Compound, Space group, Theory, Calculated band-gap energy [eV]
Li2CsBr3, Pbcn, HSE06, 5.8